Computed values

At the r²SCAN level, monoclinic MoNiP<sub>6</sub> in No. 12 (remark: the magnetic order is undecided) shows a total spin moment of 1.91 μB/formula unit.
According to r²SCAN, cubic perovskite BaRuO<sub>3</sub> has a total spin moment of 2.19 μB/formula unit.
At the PBE level, Mn4CoNiCu2Sb4 in I-42m (remark: another spin order may be lower) shows a net moment of 16.87 μB/formula unit.
According to SCAN+rVV10, tetragonal GdPdBi in No. 131 (remark: another spin order may be lower) has a net moment of 7.53 μB/formula unit.
According to r²SCAN, tetragonal La<sub>4</sub>ScZn in No. 123 has a total magnetic moment of 0.16 μB/formula unit.
According to r²SCAN, rhombohedral Sr<sub>3</sub>UO<sub>6</sub> in No. 146 has a magnetic moment per formula unit of 0.00 μB.
At the r²SCAN+U level, triclinic LiZnSbO<sub>3</sub> in No. 2 shows a total magnetic moment of 0.00 μB/formula unit.
According to r²SCAN, Sc3FeC4 in Immm has a net moment of 0.50 μB/formula unit.
At the r²SCAN level, Co3CrO5(OH)3 in Pm shows a total magnetic moment of 0.00 μB per formula unit.
According to r²SCAN+rVV10, trigonal SrNiCu in No. 164 has a net magnetic moment of 0.00 μB per formula unit.
According to r²SCAN, trigonal SrZn<sub>2</sub>As<sub>2</sub> in No. 164 has a magnetic moment of 0.00 μB/formula unit.
At the r²SCAN level, monoclinic W<sub>2</sub>ReOs<sub>4</sub>BeB<sub>2</sub> in No. 10 shows a magnetic moment of 0.00 μB/formula unit.